When RbCuPdF5 (space group Pnma) is calculated with r2SCAN and HSE06, the high-frequency dielectric constant is 2.51, the ionic contribution to the dielectric constant is 3.17, the refr. index is 1.59, the optical birefringence is 0.084, the sub-bandgap reflectance is 0.051 and the electronic polarizability is 9.67 Å³ per formula unit.